{"formula": "Ra2PbO4", "sg": "I4/mmm", "xc": "DFT (r2SCAN)", "distance to the convex hull [meV/atom]": 0.0, "cohesive energy (E_coh) [eV/atom]": 4.57, "ρ [g/cm³]": 9.16, "formation energy with SOC [eV/atom]": -2.088}
{"formula": "La3Cd2Sb3O14", "sg": "R-3m, no. 166", "xc": "r2SCAN shifted to the HSE06 gap", "static index of refraction (electronic only)": 1.97, "high-frequency dielectric constant ε∞": 3.88, "optical constant n at 589 nm": 2.01, "long-wavelength birefringence": 0.003, "589 nm birefringence": 0.003, "Abbe no.": 37}
{"formula": "RbEuS2", "sg": "R-3m, no. 166", "xc": "r2SCAN+rVV10", "calculated electronic band gap [eV]": 0.00}
{"formula": "Zr6ZnSn2", "sg": "P-62m, no. 189", "xc": "DFT (r2SCAN)", "maximum ρλ over the transport axes [×10⁻¹⁶ Ω m²]": 36.9}